Calculated properties

We ran PET-OMAD-S (machine-learned potential) on trigonal Ag2 In1 Y3 (space group P-3m1, trigonal) and found that its volume is 24 Å³ per atom.